Computed values

When Ba8In2Si (C2/m) is calculated with r2SCAN, the net magnetic moment μ is 0.18 Bohr magnetons per atom.
We ran PET-OMat-S (machine-learned potential) on Ga₂Al₅Bi₇ (R3m, rhombohedral) and found that its c44 is 18.42 GPa, its Poisson's ratio (Hill) is 0.264, its aggregate compressional wave velocity V_P is 3.272 km/s, its speed of sound (shear waves, polycrystal) is 1.854 km/s and its elastic Debye temperature θ_D is 190.1 K.